| compound | space group | functional | volume of the conventional unit cell (hexagonal axes) [Å³] | number of formula units Z | volume per atom [Å³] |
|---|---|---|---|---|---|
| Ba2Cd2Bi2Te | R-3m | GGA-PBE | 798.0 | 3 | 38.00 |